formula  space group  method  remark  result
La3Ge5  Fdd2  r²SCAN  -  cell volume V 1612 Å³; number of atoms in the cell 64; volume per atom 25.19 Å³
Cr1 N6 Ru3 Ta2  C2/m, no. 12  PET-OMat-S (machine-learned potential)  -  cell volume V (24 atoms) 240.5 Å³
MgLaSn  P4/nmm  GGA-PBEsol  -  unit cell volume 165.0 Å³; number of atoms in the cell 6; volume per atom 27.50 Å³
Be1 Ti1  Imma, no. 74  PET-OMat-S (machine-learned potential)  -  unit cell volume 101.6 Å³; number of formula units Z 4
Ge1 Rh1 Y1  Pnma, no. 62  r²SCAN  -  volume of the conventional unit cell (Z = 4) 224.4 Å³
F1 H1 Mg4 N2  Imma, no. 74  HSE  -  cell volume V 353.2 Å³; number of atoms in the cell 32
Bi1 Sc4 Se3  Pmmm, no. 47  r²SCAN  -  unit-cell volume (Z = 1) 177.5 Å³
Na1 S2 Tl1  P-6m2, no. 187  HSE  -  volume of the conventional unit cell (4 atoms) 111.1 Å³
Rh5 Zn1  P4/mmm, no. 123  SevenNet-0 (machine-learned potential)  -  cell volume V (Z = 1) 85.82 Å³; volume per atom 14.30 Å³
Co4 Cu1 Fe1 Pd3 Pt3  Pm, no. 6  HISS  doubtful: the cell isn't fully relaxed  cell volume (12 atoms) 170.3 Å³
calcium hydride bromide  P4/nmm, no. 129  r2SCAN+D3(BJ)  -  volume of the conventional unit cell 115.6 Å³; number of formula units Z 2
Ag1 Ti4  I4/mmm, no. 139  HISS  -  unit cell volume (Z = 2) 171.8 Å³
C10H18  P21/c  HSE06+D3  -  cell volume 414.5 Å³; number of formula units Z 2
N4 Si2 Zr1  R3m, no. 160  r²SCAN  -  cell volume (hexagonal axes, Z = 6) 439.7 Å³
yavapaiite-type BaGe(PO4)2  -  r²SCAN  -  unit-cell volume (24 atoms) 313.0 Å³
S6 Sb3 Y1  P2_1/m, no. 11  r2SCAN+rVV10  -  cell volume V 488.0 Å³; number of atoms in the cell 20; volume per atom 24.40 Å³
Al1 Bi1 Se2  R-3m, no. 166  r2SCAN+rVV10  -  unit cell volume (hexagonal axes, Z = 3) 297.7 Å³
F6 Mg1 Mn1 Ni1  Pna2_1, no. 33  r2SCAN+U  -  volume of the conventional unit cell (Z = 4) 414.0 Å³
Ga3 In1 Se2 Y4  Pm, no. 6  GGA-PBEsol  -  cell volume V 222.9 Å³; number of formula units Z 1
Rh17Ge22  I-42d  r²SCAN  -  unit-cell volume (Z = 4) 2491 Å³
copper uranate  P2_1/c, no. 14  r²SCAN  -  volume of the conventional unit cell 157.2 Å³; number of atoms in the cell 12; volume per atom 13.10 Å³
Mg1 O5 Zn4  R3m, no. 160  DFT-LDA  -  unit-cell volume (hexagonal axes) 346.6 Å³; number of formula units Z 3
Ge2 O8 Si1 Zr1  P3m1, no. 156  GGA-PBEsol  -  cell volume V (Z = 1) 265.2 Å³
face-centered cubic titanium  -  SevenNet-l3i5 (machine-learned potential)  -  volume of the conventional unit cell 69.32 Å³; number of atoms in the cell 4; volume per atom 17.33 Å³